DFT results

- wurtzite-stannite Cu2HgGeS4 in Pmn21, holes: HSE06+SOC Seebeck coefficient at 300 K (doping 1e+18 per cm³) 546 μV/K, Seebeck coefficient at 300 K (doping 1e+19 per cm³) 351 μV/K, Seebeck coefficient at 300 K (doping 1e+20 per cm³) 173 μV/K, Seebeck coefficient at 300 K (doping 1e+21 per cm³) 66 μV/K
- AgAlBaF6 in P312, electrons as charge carriers: r2SCAN+SOC Seebeck coefficient at 300 K (doping 1e+18 per cm³) -432 μV/K, Seebeck coefficient at 300 K (doping 1e+19 per cm³) -240 μV/K, Seebeck coefficient at 300 K (doping 1e+20 per cm³) -84 μV/K
- H4Na2Pd in I4/mmm, electrons as charge carriers: r2SCAN+SOC Seebeck coefficient at 300 K (doping 1e+18 per cm³) -454 μV/K, Seebeck coefficient at 300 K (doping 1e+19 per cm³) -260 μV/K, Seebeck coefficient at 300 K (doping 1e+20 per cm³) -104 μV/K, Seebeck coefficient at 300 K (doping 1e+21 per cm³) -31 μV/K
- F6GeLi2 in P42/mnm, hole transport: r2SCAN+SOC Seebeck coefficient at 300 K (doping 1e+18 per cm³) 658 μV/K, Seebeck coefficient at 300 K (doping 1e+19 per cm³) 460 μV/K, Seebeck coefficient at 300 K (doping 1e+20 per cm³) 266 μV/K, Seebeck coefficient at 300 K (doping 1e+21 per cm³) 101 μV/K
- TbRhSi3 in I4mm, electrons: r2SCAN+SOC (remark: The undoped crystal's own electrons and holes change the coefficient by 10 μV/K or more up to 10²¹ per cm³ at 300 K, up to 10²¹ at 600 K and up to 10²¹ at 900 K, and the second set's often at heavier doping and lower temperature too. Those values, of which some even have their sign reversed, hang on the overlap, and on giving electrons and holes the same relaxation time. In the DFT code and without spin-orbit coupling, HSE06 gives these bands no gap) Seebeck coefficient at 300 K (doping 1e+18 per cm³) 3 μV/K, Seebeck coefficient at 300 K (doping 1e+19 per cm³) 3 μV/K, Seebeck coefficient at 300 K (doping 1e+20 per cm³) 3 μV/K, Seebeck coefficient at 300 K (doping 1e+21 per cm³) 4 μV/K
- AsF3O in P1, hole transport: r2SCAN+SOC Seebeck coefficient at 300 K (doping 1e+18 per cm³) 695 μV/K, Seebeck coefficient at 300 K (doping 1e+19 per cm³) 497 μV/K, Seebeck coefficient at 300 K (doping 1e+20 per cm³) 302 μV/K, Seebeck coefficient at 300 K (doping 1e+21 per cm³) 123 μV/K
- As3LaMg3 in P63/mmc, electrons as charge carriers: HSE06+SOC Seebeck coefficient at 300 K (doping 1e+18 per cm³) -526 μV/K, Seebeck coefficient at 300 K (doping 1e+19 per cm³) -330 μV/K, Seebeck coefficient at 300 K (doping 1e+20 per cm³) -154 μV/K, Seebeck coefficient at 300 K (doping 1e+21 per cm³) -40 μV/K
- Bi3CaO6 in R-3, electrons as charge carriers: HSE06+SOC Seebeck coefficient at 300 K (doping 1e+18 per cm³) 8 μV/K, Seebeck coefficient at 300 K (doping 1e+19 per cm³) 8 μV/K, Seebeck coefficient at 300 K (doping 1e+20 per cm³) 9 μV/K, Seebeck coefficient at 300 K (doping 1e+21 per cm³) 12 μV/K
- Ag2F6Se in C2/m, electrons as charge carriers: HSE06+SOC Seebeck coefficient at 300 K (doping 1e+18 per cm³) -554 μV/K, Seebeck coefficient at 300 K (doping 1e+19 per cm³) -359 μV/K, Seebeck coefficient at 300 K (doping 1e+20 per cm³) -191 μV/K, Seebeck coefficient at 300 K (doping 1e+21 per cm³) -92 μV/K
- GaTe in R-3m, holes: r2SCAN+SOC (remark: The undoped crystal's own electrons and holes change the coefficient by 10 μV/K or more up to 10¹⁸ per cm³ at 600 K and up to 10¹⁹ at 900 K, and the second set's often at heavier doping and lower temperature too. Those values, of which some even have their sign reversed, hang on the gap, and on giving electrons and holes the same relaxation time. r2SCAN usually makes a gap too narrow. HSE06 gives these bands a gap of 0.69 eV) Seebeck coefficient at 300 K (doping 1e+18 per cm³) 339 μV/K, Seebeck coefficient at 300 K (doping 1e+19 per cm³) 160 μV/K, Seebeck coefficient at 300 K (doping 1e+20 per cm³) 51 μV/K
- Cu2SSiTe3Zn in Cm, hole transport: HSE06+SOC Seebeck coefficient at 300 K (doping 1e+18 per cm³) 392 μV/K, Seebeck coefficient at 300 K (doping 1e+19 per cm³) 209 μV/K, Seebeck coefficient at 300 K (doping 1e+20 per cm³) 86 μV/K, Seebeck coefficient at 300 K (doping 1e+21 per cm³) 57 μV/K
- Ba3SrNb2O9 in P-3m1, holes: HSE06+SOC Seebeck coefficient at 300 K (doping 1e+18 per cm³) 754 μV/K, Seebeck coefficient at 300 K (doping 1e+19 per cm³) 557 μV/K, Seebeck coefficient at 300 K (doping 1e+20 per cm³) 364 μV/K, Seebeck coefficient at 300 K (doping 1e+21 per cm³) 186 μV/K
- Ag2MgS4Si in I-42m, electrons as charge carriers: HSE06+SOC Seebeck coefficient at 300 K (doping 1e+18 per cm³) -320 μV/K, Seebeck coefficient at 300 K (doping 1e+19 per cm³) -141 μV/K, Seebeck coefficient at 300 K (doping 1e+20 per cm³) -38 μV/K
- ScSiTe3 in P-31m, electrons as charge carriers: HSE06+SOC Seebeck coefficient at 300 K (doping 1e+18 per cm³) -531 μV/K, Seebeck coefficient at 300 K (doping 1e+19 per cm³) -335 μV/K, Seebeck coefficient at 300 K (doping 1e+20 per cm³) -159 μV/K, Seebeck coefficient at 300 K (doping 1e+21 per cm³) -44 μV/K
- rhombohedral BaBiO3, hole transport: HSE06+SOC Seebeck coefficient at 300 K (doping 1e+18 per cm³) 658 μV/K, Seebeck coefficient at 300 K (doping 1e+19 per cm³) 459 μV/K, Seebeck coefficient at 300 K (doping 1e+20 per cm³) 260 μV/K, Seebeck coefficient at 300 K (doping 1e+21 per cm³) 63 μV/K
- BaO3Si in C2/c, hole transport: r2SCAN+SOC (remark: The holes are so heavy that they may hop rather than move in bands, which the calculation assumes) Seebeck coefficient at 300 K (doping 1e+18 per cm³) 725 μV/K, Seebeck coefficient at 300 K (doping 1e+19 per cm³) 526 μV/K, Seebeck coefficient at 300 K (doping 1e+20 per cm³) 327 μV/K
- Br3CsCu2 in Cmcm, hole transport: HSE06+SOC Seebeck coefficient at 300 K (doping 1e+18 per cm³) 557 μV/K, Seebeck coefficient at 300 K (doping 1e+19 per cm³) 361 μV/K, Seebeck coefficient at 300 K (doping 1e+20 per cm³) 182 μV/K, Seebeck coefficient at 300 K (doping 1e+21 per cm³) 61 μV/K
- rhombohedral FOSm, hole transport: DFT-HSE06 Seebeck coefficient at 300 K (doping 1e+18 per cm³) 712 μV/K, Seebeck coefficient at 300 K (doping 1e+19 per cm³) 514 μV/K, Seebeck coefficient at 300 K (doping 1e+20 per cm³) 315 μV/K, Seebeck coefficient at 300 K (doping 1e+21 per cm³) 121 μV/K
- O4PbZr in I41md, electrons as charge carriers: r2SCAN+SOC Seebeck coefficient at 300 K (doping 1e+18 per cm³) -340 μV/K, Seebeck coefficient at 300 K (doping 1e+19 per cm³) -158 μV/K, Seebeck coefficient at 300 K (doping 1e+20 per cm³) -44 μV/K
- PdAg2S in Cmcm, electrons: r2SCAN+SOC (remark: The undoped crystal's own electrons and holes change the coefficient by 10 μV/K or more up to 10²¹ per cm³ at 300 K, up to 10²¹ at 600 K and up to 10²¹ at 900 K, and the second set's often at heavier doping and lower temperature too. Those values hang on the overlap, and on giving electrons and holes the same relaxation time. r2SCAN can close a real gap. HSE06 gives these bands no gap) Seebeck coefficient at 300 K (doping 1e+18 per cm³) -1 μV/K, Seebeck coefficient at 300 K (doping 1e+19 per cm³) -1 μV/K, Seebeck coefficient at 300 K (doping 1e+20 per cm³) -1 μV/K, Seebeck coefficient at 300 K (doping 1e+21 per cm³) -3 μV/K
- AlBaFGe in P4/nmm, hole transport: r2SCAN+SOC (remark: The undoped crystal's own electrons and holes change the coefficient by 10 μV/K or more up to 10²⁰ per cm³ at 300 K, up to 10²¹ at 600 K and up to 10²¹ at 900 K, and the second set's often at heavier doping and lower temperature too. Those values hang on the overlap, and on giving electrons and holes the same relaxation time. r2SCAN can close a real gap. HSE06 gives these bands no gap) Seebeck coefficient at 300 K (doping 1e+18 per cm³) 19 μV/K, Seebeck coefficient at 300 K (doping 1e+19 per cm³) 20 μV/K, Seebeck coefficient at 300 K (doping 1e+20 per cm³) 27 μV/K, Seebeck coefficient at 300 K (doping 1e+21 per cm³) 11 μV/K
- Ba2Bi2S5 in C2/m, electrons as charge carriers: HSE06+SOC Seebeck coefficient at 300 K (doping 1e+18 per cm³) -452 μV/K, Seebeck coefficient at 300 K (doping 1e+19 per cm³) -260 μV/K, Seebeck coefficient at 300 K (doping 1e+20 per cm³) -113 μV/K, Seebeck coefficient at 300 K (doping 1e+21 per cm³) -53 μV/K
- K2TiSi6O15 in P-1, electrons: r2SCAN+SOC (remark: The electrons are so heavy that they may hop rather than move in bands, which the calculation assumes) Seebeck coefficient at 300 K (doping 1e+18 per cm³) -748 μV/K, Seebeck coefficient at 300 K (doping 1e+19 per cm³) -550 μV/K, Seebeck coefficient at 300 K (doping 1e+20 per cm³) -351 μV/K, Seebeck coefficient at 300 K (doping 1e+21 per cm³) -146 μV/K
- BaMoO4 in I41/amd, electrons as charge carriers: r2SCAN+SOC Seebeck coefficient at 300 K (doping 1e+18 per cm³) -509 μV/K, Seebeck coefficient at 300 K (doping 1e+19 per cm³) -313 μV/K, Seebeck coefficient at 300 K (doping 1e+20 per cm³) -136 μV/K, Seebeck coefficient at 300 K (doping 1e+21 per cm³) -35 μV/K